orthorhombic SrPbGeO4 (space group P2_12_12_1) | r²SCAN | elastic constant (C11): 115 GPa | elastic constant (C12): 28.9 GPa | elastic constant (C13): 49.7 GPa | elastic constant (C22): 106 GPa | elastic constant (C23): 37.0 GPa | elastic constant (C33): 136 GPa
rhombohedral CaBi2HfO6 (space group R3) | r²SCAN | elastic constant (C15): -13.2 GPa
tetragonal HfZr4Cu (space group P4/mmm) | r²SCAN | elastic constant (C11): 163 GPa | elastic constant (C12): 53.9 GPa | elastic constant (C13): 87.0 GPa | elastic constant (C33): 133 GPa | elastic constant (C44): 58.6 GPa | elastic constant (C66): 29.3 GPa
rhombohedral RbLaSe2 (space group R-3m) | r2SCAN+rVV10 | elastic constant (C11): 70.8 GPa | elastic constant (C12): 21.3 GPa | elastic constant (C13): 22.8 GPa | elastic constant (C33): 54.7 GPa | elastic constant (C44): 22.8 GPa | elastic constant (C14): 8.9 GPa
monoclinic Y8Rh5C12 (space group C2/m) | r²SCAN | elastic constant (C46): 9.2 GPa
cubic Sc6In2ON (space group Fm-3m) | r²SCAN | elastic constant (C11): 208 GPa | elastic constant (C12): 58.5 GPa | elastic constant (C44): 83.8 GPa
tetragonal Ba2HfNbN4 (space group P4mm) | r²SCAN (remark: elastically unstable) | elastic constant (C11): 138 GPa | elastic constant (C12): 170 GPa | elastic constant (C13): 74.2 GPa | elastic constant (C33): 139 GPa | elastic constant (C44): 33.0 GPa | elastic constant (C66): 98.3 GPa
triclinic Cs2Cu2Sb2Se5 (space group P-1) | r2SCAN+rVV10 | elastic constant (C44): 11.3 GPa | elastic constant (C55): 10.3 GPa | elastic constant (C66): 7.8 GPa | elastic constant (C14): -2.4 GPa | elastic constant (C15): -0.8 GPa | elastic constant (C16): -4.3 GPa
orthorhombic RbHfF5 (space group Cmce) | r²SCAN | elastic constant (C11): 76.9 GPa | elastic constant (C12): 24.8 GPa | elastic constant (C13): 23.4 GPa | elastic constant (C22): 135 GPa | elastic constant (C23): 58.4 GPa | elastic constant (C33): 138 GPa
tetragonal MgIr3In2 (space group P4/mmm) | r²SCAN | elastic constant (C11): 267 GPa | elastic constant (C12): 145 GPa | elastic constant (C13): 144 GPa | elastic constant (C33): 280 GPa | elastic constant (C44): 109 GPa | elastic constant (C66): 111 GPa
monoclinic Ba4Ga2Al3 (space group C2/m) | r²SCAN | elastic constant (C44): 14.2 GPa | elastic constant (C55): 17.1 GPa | elastic constant (C66): 20.7 GPa | elastic constant (C15): -1.6 GPa | elastic constant (C25): -1.9 GPa | elastic constant (C35): 4.6 GPa
YPtGe2 (space group Immm) | r²SCAN | elastic constant (C11): 202 GPa | elastic constant (C12): 60.2 GPa | elastic constant (C13): 98.2 GPa | elastic constant (C22): 252 GPa | elastic constant (C23): 75.2 GPa | elastic constant (C33): 184 GPa
Sc4TaN5 (space group Immm) | r²SCAN | elastic constant (C11): 475 GPa | elastic constant (C12): 114 GPa | elastic constant (C13): 129 GPa | elastic constant (C22): 513 GPa | elastic constant (C23): 114 GPa | elastic constant (C33): 475 GPa
tetragonal Sc2CoNi (space group P4/mmm) | r²SCAN | elastic constant (C11): 184 GPa | elastic constant (C12): 64.1 GPa | elastic constant (C13): 67.4 GPa | elastic constant (C33): 195 GPa | elastic constant (C44): 60.1 GPa | elastic constant (C66): 67.8 GPa
orthorhombic W2Rh5Ir (space group Amm2) | r²SCAN | elastic constant (C44): 168 GPa | elastic constant (C55): 141 GPa | elastic constant (C66): 135 GPa
cubic LiTaOsSn (space group F-43m) | r²SCAN | elastic constant (C11): 267 GPa | elastic constant (C12): 148 GPa | elastic constant (C44): 115 GPa